Calculated properties

At the PBEsol level, CuAl3 (P6_3/mmc) shows a conventional cell volume of 124.8 Å³ and a number of formula units Z of 2.
At the r²SCAN+rVV10 level, Y2Ni2In (Immm) shows a conventional cell volume of 196.9 Å³, a number of atoms in the cell of 10 and a volume per atom of 19.69 Å³.
According to r²SCAN+D3(BJ), CdSiN2 (P-6m2) has a conventional cell volume of 57.01 Å³ and a number of formula units Z of 1.
According to MS0, KLi2As (R3m) has a conventional cell volume (hexagonal axes) of 301.2 Å³ and a number of formula units Z of 3.
At the PBE level, VRe3P4 (Pmm2) shows a conventional cell volume (8 atoms) of 111.7 Å³ and a volume per atom of 13.97 Å³.
At the HSE06 level, Ta3NbIr5 (Imm2) shows a conventional cell volume (18 atoms) of 282.2 Å³.
According to r²SCAN+rVV10, Tl2Cu3FeSe4 (P4_2/mcm) has a conventional cell volume (20 atoms) of 424.4 Å³.
According to BEEF-vdW, alpha-VIr (Cmmm) has a conventional cell volume of 111.1 Å³, a number of atoms in the cell of 8 and a volume per atom of 13.88 Å³.
According to vdW-DF-cx, FeCoS2 (P-4m2) has a conventional cell volume of 60.90 Å³ and a number of formula units Z of 1.
At the r²SCAN level, Ba5AsP7 (Cm) shows a conventional cell volume (Z = 2) of 790.2 Å³.
According to r²SCAN, W8NbMo (P-1) has a conventional cell volume (Z = 1) of 160.5 Å³.
At the PBEsol level, akimotoite (MgSiO3) (R-3) shows a conventional cell volume (hexagonal axes) of 265.1 Å³ and a number of formula units Z of 6.
At the MS-B86bl level, antiperovskite Sr3SnO shows a conventional cell volume (Z = 1) of 140.9 Å³.
According to PET-OMat-S (machine-learned potential), Ir3Ni2Si10 (I4/mmm) has a conventional cell volume of 440.6 Å³ and a number of atoms in the cell of 30.
At the HSEsol level, PbCu16Be7Ge8Te32 (P-4) shows a conventional cell volume (Z = 1) of 1649 Å³ and a volume per atom of 25.76 Å³.
According to BLYP, Ca2SnO4 (Pbam) has a conventional cell volume of 193.5 Å³, a number of formula units Z of 2 and a volume per atom of 13.82 Å³.
At the r²SCAN+D3(BJ) level, Hf3ZrS8 (C2/m) shows a conventional cell volume (24 atoms) of 547.9 Å³.
At the PBE level, HfPdSi (Pnma) shows a conventional cell volume of 196.7 Å³ and a number of atoms in the cell of 12.
At the r²SCAN level, RbKCdBr4 (Cmcm) shows a conventional cell volume of 1144 Å³ and a number of formula units Z of 4.
According to LDA, SnPbSSe (R3m) has a conventional cell volume (hexagonal axes) of 301.8 Å³, a number of atoms in the cell of 12 and a volume per atom of 25.15 Å³.
According to PBE, MnFeB8 (C2/m) has a conventional cell volume (Z = 2) of 147.0 Å³.
According to r²SCAN, Pt2AgNiSi4 (Pm) has a conventional cell volume (Z = 1) of 118.0 Å³ and a volume per atom of 14.75 Å³.
At the EAM (force field) level, Pd3Au8 (C2/m) shows a conventional cell volume of 359.6 Å³, a number of atoms in the cell of 22 and a volume per atom of 16.35 Å³.
According to HSE06, Ga3AlP4 (I-42m) has a conventional cell volume of 326.9 Å³ and a number of formula units Z of 2.